Calculated properties

formula & space group & theory & volume of the unit cell [Å³] & number of atoms in the cell \\
\hline
Cu$_{2}$CoCl$_{4}$ & I-42m, tetragonal & MACE-MPA-0 (machine-learned potential) & 312.5 & 14 \\